Compound & Symmetry & System & Functional & Remark & Result \\
\hline
Co2PrAs2 & I4/mmm & compare: mixture & RPBE & 4f levels left out & V_RPBE 17.47 Å³/atom; RPBE enthalpy of formation ΔHf at 0 K -0.644 eV/atom \\
D024 Pd3Zr & - & - & r²SCAN & - & EPC constant λ 0.12; Σλ_ν/λ for the three lowest phonon branches (ν = 1–3) 11 %; critical temperature for superconductivity 0.00 K; Tc^aniso 0.00 K; γ (with electron-phonon mass enhancement) 2.1 mJ/(K² mol of formula units); density of states at the Fermi level for both spins 0.20 per eV per atom \\
C4H16Mn2N2O14P2 & P2_1/c & - & r2SCAN+U+rVV10 & - & N-site Vzz 2.87 ×10²¹ V/m²; ηQ(N) 0.43; absolute value of the nuclear quadrupole coupling constant of nitrogen 1.42 MHz; highest N NQR frequency 1.21 MHz; Mn-site Vzz 1.50 ×10²¹ V/m²; ηQ(Mn) 0.52 \\
ordered Y2Se0.5S2.5 & Immm & - & HSE06 & - & calculated minimum direct band gap 1.23 eV; calculated band gap including spin-orbit coupling 1.20 eV \\